Computed values

When cubic GeO (P2$_{1}$3, #198) is calculated with rev-vdW-DF2, the unit cell volume is 117.0 Å³, the number of formula units Z is 4 and the volume per atom is 14.63 Å³.

We ran DFT-r2SCAN on Li7CrN4 (P42/nmc) and found that its unit cell volume (24 atoms) is 214.8 Å³.

When monoclinic Co$_{2}$MnSe$_{4}$ (C2/m, #12) is calculated with SevenNet-l3i5 (machine-learned potential), the volume of the conventional unit cell (14 atoms) is 236.3 Å³.

When rhombohedral ordered Ga$_{0.2}$Al$_{0.8}$Sb (R3m, #160) is calculated with GAM, the volume of the unit cell (hexagonal axes, 30 atoms) is 929.7 Å³ and the volume per atom is 30.99 Å³.

When orthorhombic Mn$_{2}$C (Pnnm, #58) is calculated with MACE-MPA-0 (machine-learned potential), the volume of the conventional unit cell is 56.19 Å³ and the number of atoms in the cell is 6.

When monoclinic V$_{2}$MgO$_{6}$ (C2/m, #12) is calculated with DFT (LDA), the cell volume V (18 atoms) is 188.4 Å³.

We ran DFT-PBE on hexagonal CeHSe (P6$_{3}$/mmc, #194) and found that its conventional cell volume is 111.1 Å³ and its number of formula units Z is 2.

When cubic NiGe (F-43m, #216) is calculated with BEEF-vdW, the volume of the conventional unit cell (8 atoms) is 155.9 Å³.

When CaMg2N2 (P-3m1) is calculated with DFT-PBEsol, the unit cell volume (5 atoms) is 65.00 Å³ and the volume per atom is 13.00 Å³.

We ran DFT-HSE06 on tetragonal Ga$_{2}$AgLiS$_{4}$ (I-4, #82) and found that its unit cell volume (Z = 2) is 334.2 Å³.

We ran DFT-HSE06 on orthorhombic CrTa$_{7}$ (Cmmm, #65) and found that its cell volume is 277.6 Å³, its number of formula units Z is 2 and its volume per atom is 17.35 Å³.

We ran DFT-r2SCAN on orthorhombic Rh$_{3}$Te$_{2}$ (Cmcm, #63) and found that its cell volume (Z = 4) is 360.6 Å³ and its volume per atom is 18.03 Å³.